DFT results

[DFT-r2SCAN] Sr₂IrSi₃ (space group Fmmm, orthorhombic): electrons per atom (filled shells, Ir 5d) = 8.4, band centre from the Fermi level (filled shells, Ir 5d) = -2.46 eV, electrons per atom (filled shells, Si 3p) = 3.2, band centre from the Fermi level (filled shells, Si 3p) = -2.87 eV
[r2SCAN+rVV10] K₃Pm₃NpS₈ (space group R3̄m, rhombohedral): electrons per atom (filled shells, S 3p) = 4.8, band centre from the valence band top (filled shells, S 3p) = -2.00 eV
[DFT-r2SCAN] CaPt₂InGe (space group P4/nmm, tetragonal): electrons per atom (filled shells, Pt 5d) = 9.1, band centre from the Fermi level (filled shells, Pt 5d) = -3.61 eV, electrons per atom (filled shells, In 5s) = 1.2, band centre from the Fermi level (filled shells, In 5s) = -6.07 eV, electrons per atom (filled shells, In 5p) = 2.2, band centre from the Fermi level (filled shells, In 5p) = -3.55 eV
[DFT-r2SCAN] CaMg₂Cu (space group P4/nmm, tetragonal): electrons per atom (filled shells, Cu 3d) = 9.9, band centre from the Fermi level (filled shells, Cu 3d) = -3.03 eV